PBEsol predicts that In3Al2P3As2 (#8) has an atomic volume of 24.3 Å^3/atom. r²SCAN+U shifted to the HSE06 gap predicts that Li4FeVTe2O12 (P1) has a refractive index at 589 nm for light polarized at 34° to b of 2.31, an index of refraction at 589 nm along a principal axis tilted 25° from a of 2.33 and a principal index of refraction at λ = 589 nm with vibration direction 29° from c of 2.35.